Ba2Co(BO3)2 (C2/m) | r2SCAN+U | lattice vibrational entropy at 50 K 21 J/(mol K) | lattice vibrational entropy at 100 K 68 J/(mol K) | lattice vibrational entropy at 200 K 158 J/(mol K) | lattice vibrational entropy at 298 K 229 J/(mol K) | lattice vibrational entropy at 600 K 381 J/(mol K) | lattice vibrational entropy at 1000 K 509 J/(mol K)
RbEr$_2$Cu$_3$S$_5$ (Cmcm, #63) | r2SCAN | constant-volume heat capacity (Cv, 50 K) 96 J/(mol K) | constant-volume heat capacity (Cv, 100 K) 174 J/(mol K) | constant-volume heat capacity (Cv, 200 K) 238 J/(mol K) | constant-volume heat capacity (Cv, 298 K) 256 J/(mol K) | constant-volume heat capacity (Cv, 600 K) 270 J/(mol K) | constant-volume heat capacity (Cv, 1000 K) 273 J/(mol K)